DFT results

Compound, Symmetry, Case, Theory, E(lowest unoccupied d) − E_CBM (G₀W₀/HSE06) [eV]
cobalt blue (CoAl2O4), -, start: HSE06, spin-polarised G₀W₀@HSE06, 0.51
Cd4NiO5, R-3m, start: HSE06, spin-polarised G₀W₀@HSE06, 3.15
zinc iron oxide ZnFeO2, "Amm2, orthorhombic", -, spin-polarised G₀W₀@HSE06, 3.20